DFT results

LaZnSbO [P4/nmm], interstitial H atom / DFT-HSE06 / (+/-) thermodynamic transition level above the valence band edge 0.25 eV / (+/-) thermodynamic transition level below the conduction band edge 0.33 eV
α-aluminum(III) oxide, Zn on the Al site / PBE0 / (+/0) thermodynamic transition level above the valence band edge 0.92 eV / (0/-) thermodynamic transition level above the valence band edge 1.38 eV
ordered Hf0.5Zr0.5O2 [Cmmm], La on the Zr site / DFT-HSE06 (remark: further charges may be stable) / (+/-) thermodynamic transition level above the valence band edge 0.36 eV / (+/-) thermodynamic transition level below the conduction band edge 4.94 eV
BaZn3Sn4O12 [Im-3], La on the Ba site / r2SCAN with HSE06 band edges (remark: further charges may be stable; Its formation energy is below zero at every Fermi level, so either the crystal takes up this defect in bulk, or a competing phase that would limit it isn't listed) / (+/0) thermodynamic transition level above the valence band edge 2.95 eV / (+/0) thermodynamic transition level below the conduction band edge 0.01 eV
double perovskite strontium magnesium molybdenum oxide [I4/m], Mg on the Sr site / r2SCAN with HSE06 band edges / (2+/0) thermodynamic transition level above the valence band edge 0.79 eV / (2+/0) thermodynamic transition level below the conduction band edge 2.75 eV
RbDyS2 [R-3m], S-site vacancy / DFT-HSE06 (remark: further charges may be stable; 4f levels left out) / (2+/+) thermodynamic transition level above the valence band edge 1.94 eV / (2+/+) thermodynamic transition level below the conduction band edge 1.26 eV / (+/0) thermodynamic transition level above the valence band edge 2.89 eV / (+/0) thermodynamic transition level below the conduction band edge 0.30 eV
ZnInPS [R3m], P vacancy / DFT-HSE06 (remark: further charges may be stable) / (+/0) thermodynamic transition level above the valence band edge 0.98 eV / (+/0) thermodynamic transition level below the conduction band edge 0.72 eV / (0/-) thermodynamic transition level above the valence band edge 1.35 eV / (0/-) thermodynamic transition level below the conduction band edge 0.35 eV
zinc-blende magnesium monosulfide, Pr on the Mg site / r2SCAN with HSE06 band edges (remark: further charges may be stable; 4f levels left out) / (+/0) thermodynamic transition level above the valence band edge 3.58 eV / (+/0) thermodynamic transition level below the conduction band edge 0.94 eV
half-Heusler TiCoSb [F-43m], Te on Sb's site / r2SCAN with HSE06 band edges (remark: further charges may be stable) / (+/0) thermodynamic transition level above the valence band edge 1.37 eV / (+/0) thermodynamic transition level below the conduction band edge 0.03 eV
YSc3O6 [Ia-3], interstitial H atom / DD-RSH-CAM / (+/-) thermodynamic transition level above the valence band edge 4.56 eV / (+/-) thermodynamic transition level below the conduction band edge 2.51 eV
BaZn2Si2O7 [Cmcm], Si-site vacancy / DFT-HSE06 / (2-/4-) thermodynamic transition level above the valence band edge 3.86 eV / (2-/4-) thermodynamic transition level below the conduction band edge 1.41 eV
zinc pyroarsenate [C2/c], Li on the Zn site, site 8f at 0.18 0.31 0.71 / DD-RSH-CAM (remark: further charges may be stable) / (0/-) thermodynamic transition level above the valence band edge 2.46 eV / (0/-) thermodynamic transition level below the conduction band edge 3.95 eV